{"formula": "NaCoF3", "sg": "Cmcm", "xc": "r2SCAN+U", "rms atomic displacement of sodium per Cartesian direction at 298 K [angstrom]": 0.126, "rms atomic displacement of cobalt per Cartesian direction at 298 K [angstrom]": 0.086, "rms atomic displacement of fluorine per Cartesian direction at 298 K [angstrom]": 0.105}
{"formula": "hexagonal LaAgO₂", "sg": "P6₃/mmc", "xc": "r²SCAN", "rms atomic displacement of silver per Cartesian direction at 298 K [angstrom]": 0.140, "rms atomic displacement of lanthanum per Cartesian direction at 298 K [angstrom]": 0.096, "rms atomic displacement of oxygen per Cartesian direction at 298 K [angstrom]": 0.102}